Computed values

Crystal  Functional  Remark  Vibrational entropy at 300 K [k_B per atom]  Zero-point energy [meV/atom]
amorphous Co–Zr–B (65 at.% Co, 13 at.% Zr and 22 at.% B)  r2SCAN  a learned potential made the glass  3.10  48.4
amorphous Sn–Ge–Te–Se (11 at.% Sn, 24 at.% Ge, 27 at.% Te and 38 at.% Se)  r²SCAN+rVV10  a learned potential made the glass  5.33  23.3
amorphous C65Si35 at 2.462 g/cm³  r²SCAN+rVV10  a learned potential made the glass  1.20  115
amorphous Si<sub>0.55</sub>Ge<sub>0.34</sub>Ca<sub>0.11</sub>O<sub>x</sub>  r²SCAN+rVV10  a learned potential made the glass  1.98  91.9
amorphous Ge25Sb20Si7Te48  r²SCAN+rVV10  a learned potential made the glass  5.46  22.4
amorphous Ti<sub>0.67</sub>Nb<sub>0.25</sub>Si<sub>0.08</sub>O<sub>x</sub>  r²SCAN+rVV10  a learned potential made the glass  2.08  76.5
an amorphous solid of 50.0% Se, 50.0% Te by atoms  r²SCAN+rVV10  a learned potential made the glass  5.85  19.4
amorphous tin indium oxide (Sn<sub>0.59</sub>In<sub>0.41</sub>O<sub>1.795</sub>)  r²SCAN+rVV10  a learned potential made the glass  2.49  65.6